DFT results

Compound & Symmetry & Case & Method & Fermi-referenced E$_{B}$ [eV] & Core-level shift [eV] & Core-level binding energy shift due to initial-state effects [eV] & Screening contribution to ΔE$_{B}$ [eV] \\
\hline
CaCo$_{2}$P$_{2}$ & I4/mmm & P 2p core level, reference: CoP, in space group 62 & r2SCAN & 128.93 & -0.57 & -0.70 & 0.12 \\
hexagonal Mn$_{3}$Ge & P6$_{3}$/mmc & Ge 3d core level, reference: germanium, in space group 227 & r2SCAN & 28.96 & -0.40 & -0.08 & -0.32 \\
AlTiN$_{2}$ & P4/mmm & N 1s core level, reference: TiN, in space group 225 & r2SCAN & 397.71 & 0.54 & 0.12 & 0.42 \\